First-principles data

- RbLaZrO4 (P-421m): r2SCAN meta-GGA total magnetic moment 0.00 μB/formula unit